Simulation summary

With r2SCAN, we obtain for Ba2WN3 [P-1] a frequency of the strongest IR mode of 750 cm^-1, an intensity of the strongest IR band of 1853 km/mol, a total infrared absorption intensity of 4656 km/mol and a highest polar longitudinal optical phonon frequency of 882 cm^-1.
Calculations on LaGdIn6 [P4/mmm] with r2SCAN yield a D(EF) of 0.52 per eV per atom.